HfMnGe (No. 189) | r2SCAN meta-GGA | worst-axis ρ$_{0λ}$: 48.7 ×10⁻¹⁶ Ω m² | transport spin polarization P$_t$: -14 %
TiCoRhCu (No. 47) | r2SCAN meta-GGA | worst-axis ρ$_{0λ}$: 32.0 ×10⁻¹⁶ Ω m² | transport spin polarization P$_t$: -50 %
Y$_3$IrPt$_2$Sn$_3$ (No. 189) | r2SCAN meta-GGA | worst-axis ρ$_{0λ}$: 28.0 ×10⁻¹⁶ Ω m²
YMnRuSi$_2$ (No. 119) | r2SCAN meta-GGA | worst-axis ρ$_{0λ}$: 22.1 ×10⁻¹⁶ Ω m² | transport spin polarization P$_t$: 43 %
Y$_4$Mg (No. 139) | r2SCAN meta-GGA | worst-axis ρ$_{0λ}$: 76.9 ×10⁻¹⁶ Ω m² | transport spin polarization P$_t$: 8 %
Ni$_5$PtTe$_{12}$ (No. 12) | r²SCAN+rVV10 | worst-axis ρ$_{0λ}$: 29.0 ×10⁻¹⁶ Ω m²
Sc$_2$ZrP$_2$ (No. 127) | r2SCAN meta-GGA | worst-axis ρ$_{0λ}$: 28.3 ×10⁻¹⁶ Ω m²
SrPtGeSi2 (I4mm) | r2SCAN meta-GGA | worst-axis ρ$_{0λ}$: 22.0 ×10⁻¹⁶ Ω m²